{"formula": "Mg2TeS", "sg": "Pbam, No. 55", "xc": "DFT-PBE", "unit cell volume [Å³]": 466.4, "number of formula units Z": 4}
{"formula": "chalcopyrite ZnGeSb2", "sg": "I-42d, No. 122", "xc": "vdW-DF3-opt2", "unit cell volume (16 atoms) [Å³]": 457.7, "volume per atom [Å³]": 28.61}